DFT results

Ag3 Ga3 La1 [P2$_1$/m]; r²SCAN; hull distance: 83 meV atom⁻¹; E$_{coh}$ per atom: 3.33 eV/atom; DOS at the Fermi level: 0.37 per eV per atom; unenhanced Sommerfeld coefficient γ: 6.02 mJ/(mol K²); mass density: 8.00 g/cm³
Ag2 Mg1 Zn2 [C2/m]; r²SCAN; hull distance: 36 meV atom⁻¹; E$_{coh}$ per atom: 2.16 eV/atom; DOS at the Fermi level: 0.24 per eV per atom; unenhanced Sommerfeld coefficient γ: 2.80 mJ/(mol K²); mass density: 7.61 g/cm³
YAuIn [P-62m]; r²SCAN; hull distance: 0.0 meV atom⁻¹; E$_{coh}$ per atom: 4.18 eV/atom; DOS at the Fermi level: 0.34 per eV per atom; unenhanced Sommerfeld coefficient γ: 2.37 mJ/(mol K²); mass density: 9.74 g/cm³; formation energy E$_f$ calculated with spin–orbit coupling (SOC): -0.898 eV/atom
Ga3 Mg2 Ru1 [R$\bar{3}$m]; r²SCAN; hull distance: 14 meV atom⁻¹; E$_{coh}$ per atom: 3.36 eV/atom; DOS at the Fermi level: 0.36 per eV per atom; unenhanced Sommerfeld coefficient γ: 5.04 mJ/(mol K²); mass density: 6.06 g/cm³
Bi3 Ga1 In4 [C2/m]; r2SCAN+rVV10; hull distance: 91 meV atom⁻¹; E$_{coh}$ per atom: 2.60 eV/atom; DOS at the Fermi level: 0.43 per eV per atom; unenhanced Sommerfeld coefficient γ: 8.16 mJ/(mol K²); mass density: 8.57 g/cm³; formation energy E$_f$ calculated with spin–orbit coupling (SOC): 0.059 eV/atom
C3 Hf2 In3 Nb4 [C2/c]; r²SCAN; hull distance: 0.0 meV atom⁻¹; E$_{coh}$ per atom: 6.34 eV/atom; DOS at the Fermi level: 0.32 per eV per atom; unenhanced Sommerfeld coefficient γ: 9.1 mJ/(mol K²); mass density: 9.43 g/cm³; formation energy E$_f$ calculated with spin–orbit coupling (SOC): -0.636 eV/atom
Cu1 Mn2 Zr3 [P4/mmm]; r²SCAN; hull distance: 90 meV atom⁻¹; E$_{coh}$ per atom: 4.63 eV/atom; DOS at the Fermi level: 0.77 per eV per atom; unenhanced Sommerfeld coefficient γ: 10.92 mJ/(mol K²); mass density: 6.69 g/cm³
Au1 Bi2 Pd6 [C2/m]; r²SCAN; hull distance: 22 meV atom⁻¹; E$_{coh}$ per atom: 3.83 eV/atom; DOS at the Fermi level: 0.37 per eV per atom; unenhanced Sommerfeld coefficient γ: 7.92 mJ/(mol K²); mass density: 13.24 g/cm³; formation energy E$_f$ calculated with spin–orbit coupling (SOC): -0.151 eV/atom
Se10 V1 W4 [R3m]; r2SCAN+rVV10; hull distance: 3 meV atom⁻¹; E$_{coh}$ per atom: 5.03 eV/atom; DOS at the Fermi level: 0.05 per eV per atom; unenhanced Sommerfeld coefficient γ: 1.8 mJ/(mol K²); mass density: 8.45 g/cm³; formation energy E$_f$ calculated with spin–orbit coupling (SOC): -0.640 eV/atom
Be5 Hf1 [P6/mmm]; r²SCAN; hull distance: 0.0 meV atom⁻¹; E$_{coh}$ per atom: 4.48 eV/atom; DOS at the Fermi level: 0.25 per eV per atom; unenhanced Sommerfeld coefficient γ: 3.54 mJ/(mol K²); mass density: 6.11 g/cm³; formation energy E$_f$ calculated with spin–orbit coupling (SOC): -0.250 eV/atom; vs measured: density = 6.006 g/cm³ (X-ray density)
Au1 Hf1 Zr2 [P4mm]; r²SCAN; hull distance: 52 meV atom⁻¹; E$_{coh}$ per atom: 5.60 eV/atom; DOS at the Fermi level: 0.63 per eV per atom; unenhanced Sommerfeld coefficient γ: 5.92 mJ/(mol K²); mass density: 10.88 g/cm³; formation energy E$_f$ calculated with spin–orbit coupling (SOC): -0.329 eV/atom
Ba1 Bi1 Sc1 [I4/mmm]; r2SCAN+rVV10; hull distance: 53 meV atom⁻¹; E$_{coh}$ per atom: 3.83 eV/atom; DOS at the Fermi level: 0.62 per eV per atom; unenhanced Sommerfeld coefficient γ: 4.38 mJ/(mol K²); mass density: 6.34 g/cm³; formation energy E$_f$ calculated with spin–orbit coupling (SOC): -0.813 eV/atom
Mn2Al3Si [Fd-3m]; r²SCAN; hull distance: 57 meV atom⁻¹; E$_{coh}$ per atom: 3.89 eV/atom; DOS at the Fermi level: 0.30 per eV per atom; unenhanced Sommerfeld coefficient γ: 4.26 mJ/(mol K²); mass density: 4.39 g/cm³
Ti5Nb2Co2Zn [P4/mbm]; r²SCAN; hull distance: 110 meV atom⁻¹; E$_{coh}$ per atom: 4.83 eV/atom; DOS at the Fermi level: 0.73 per eV per atom; unenhanced Sommerfeld coefficient γ: 17.1 mJ/(mol K²); mass density: 6.41 g/cm³
Fe2 Ni1 Pd1 [P4/mmm]; r²SCAN; hull distance: 29 meV atom⁻¹; E$_{coh}$ per atom: 4.61 eV/atom; DOS at the Fermi level: 0.61 per eV per atom; unenhanced Sommerfeld coefficient γ: 5.76 mJ/(mol K²); mass density: 9.22 g/cm³
Al1 Ca1 Cu1 Zn1 [R3m]; r²SCAN; hull distance: 45 meV atom⁻¹; E$_{coh}$ per atom: 3.04 eV/atom; DOS at the Fermi level: 0.38 per eV per atom; unenhanced Sommerfeld coefficient γ: 3.60 mJ/(mol K²); mass density: 4.06 g/cm³
Rh1 Ti6 Zn1 [Pm$\bar{3}$]; r²SCAN; hull distance: 42 meV atom⁻¹; E$_{coh}$ per atom: 4.65 eV/atom; DOS at the Fermi level: 0.82 per eV per atom; unenhanced Sommerfeld coefficient γ: 15.36 mJ/(mol K²); mass density: 5.93 g/cm³
Li3 Pa1 Pu2 S6 [C2/m]; r²SCAN; hull distance: 31 meV atom⁻¹; E$_{coh}$ per atom: 4.79 eV/atom; DOS at the Fermi level: 0.51 per eV per atom; unenhanced Sommerfeld coefficient γ: 14.4 mJ/(mol K²); mass density: 6.00 g/cm³; formation energy E$_f$ calculated with spin–orbit coupling (SOC): -1.833 eV/atom
CuAl2CrTi2S8 [Cm]; r²SCAN; hull distance: 28 meV atom⁻¹; E$_{coh}$ per atom: 4.66 eV/atom; DOS at the Fermi level: 0.06 per eV per atom; unenhanced Sommerfeld coefficient γ: 2.0 mJ/(mol K²); mass density: 3.45 g/cm³
Ni3 Pt2 Ti4 [C2/m]; r²SCAN; hull distance: 95 meV atom⁻¹; E$_{coh}$ per atom: 5.50 eV/atom; DOS at the Fermi level: 0.91 per eV per atom; unenhanced Sommerfeld coefficient γ: 19.17 mJ/(mol K²); mass density: 10.08 g/cm³; formation energy E$_f$ calculated with spin–orbit coupling (SOC): -0.608 eV/atom
Ce2 Hf1 Na3 S6 [C2/m]; r²SCAN; hull distance: 50 meV atom⁻¹; E$_{coh}$ per atom: 4.86 eV/atom; DOS at the Fermi level: 0.45 per eV per atom; unenhanced Sommerfeld coefficient γ: 12.7 mJ/(mol K²); mass density: 4.33 g/cm³; formation energy E$_f$ calculated with spin–orbit coupling (SOC): -1.914 eV/atom
Mg1 Zr1 [Pmmn]; r²SCAN; hull distance: 35 meV atom⁻¹; E$_{coh}$ per atom: 3.69 eV/atom; DOS at the Fermi level: 0.69 per eV per atom; unenhanced Sommerfeld coefficient γ: 3.26 mJ/(mol K²); mass density: 4.17 g/cm³
Ag1 Mg1 Sc1 [P$\bar{6}$2m]; r²SCAN; hull distance: 6 meV atom⁻¹; E$_{coh}$ per atom: 3.05 eV/atom; DOS at the Fermi level: 0.84 per eV per atom; unenhanced Sommerfeld coefficient γ: 5.91 mJ/(mol K²); mass density: 4.73 g/cm³
Mo5 Pd1 Rh6 [Immm]; r²SCAN; hull distance: 48 meV atom⁻¹; E$_{coh}$ per atom: 5.56 eV/atom; DOS at the Fermi level: 0.60 per eV per atom; unenhanced Sommerfeld coefficient γ: 16.9 mJ/(mol K²); mass density: 11.53 g/cm³
Cu4 Rh1 Zn1 [C2/m]; r²SCAN; hull distance: 55 meV atom⁻¹; E$_{coh}$ per atom: 3.84 eV/atom; DOS at the Fermi level: 0.36 per eV per atom; unenhanced Sommerfeld coefficient γ: 5.10 mJ/(mol K²); mass density: 9.60 g/cm³
Ni21Ga2B6 [Fm-3m]; r²SCAN; hull distance: 0.0 meV atom⁻¹; E$_{coh}$ per atom: 5.14 eV/atom; DOS at the Fermi level: 0.53 per eV per atom; unenhanced Sommerfeld coefficient γ: 36.0 mJ/(mol K²); mass density: 8.55 g/cm³
Pd2 Pt2 Y7 [Imm2]; r²SCAN; hull distance: 49 meV atom⁻¹; E$_{coh}$ per atom: 5.23 eV/atom; DOS at the Fermi level: 0.92 per eV per atom; unenhanced Sommerfeld coefficient γ: 23.8 mJ/(mol K²); mass density: 7.22 g/cm³; formation energy E$_f$ calculated with spin–orbit coupling (SOC): -0.827 eV/atom
As1 P1 Sb2 [Pm]; r2SCAN+rVV10; hull distance: 48 meV atom⁻¹; E$_{coh}$ per atom: 3.01 eV/atom; DOS at the Fermi level: 0.09 per eV per atom; unenhanced Sommerfeld coefficient γ: 0.80 mJ/(mol K²); mass density: 5.88 g/cm³; formation energy E$_f$ calculated with spin–orbit coupling (SOC): 0.046 eV/atom
Ca1 Ir1 Sr2 [Pnma]; r²SCAN; hull distance: 37 meV atom⁻¹; E$_{coh}$ per atom: 3.42 eV/atom; DOS at the Fermi level: 0.48 per eV per atom; unenhanced Sommerfeld coefficient γ: 4.56 mJ/(mol K²); mass density: 5.03 g/cm³; formation energy E$_f$ calculated with spin–orbit coupling (SOC): -0.197 eV/atom
Ga3 Ge1 Sc4 [Pmm2]; r²SCAN; hull distance: 3 meV atom⁻¹; E$_{coh}$ per atom: 4.32 eV/atom; DOS at the Fermi level: 0.71 per eV per atom; unenhanced Sommerfeld coefficient γ: 13.44 mJ/(mol K²); mass density: 4.87 g/cm³
Ag4 Ga1 Mg1 [P4/mmm]; r²SCAN; hull distance: 54 meV atom⁻¹; E$_{coh}$ per atom: 2.71 eV/atom; DOS at the Fermi level: 0.24 per eV per atom; unenhanced Sommerfeld coefficient γ: 3.42 mJ/(mol K²); mass density: 8.38 g/cm³
Ge1 Rb1 Sn1 Te3 [Cmcm]; r2SCAN+rVV10; hull distance: 42 meV atom⁻¹; E$_{coh}$ per atom: 3.10 eV/atom; DOS at the Fermi level: 0.17 per eV per atom; unenhanced Sommerfeld coefficient γ: 2.40 mJ/(mol K²); mass density: 5.11 g/cm³; formation energy E$_f$ calculated with spin–orbit coupling (SOC): -0.444 eV/atom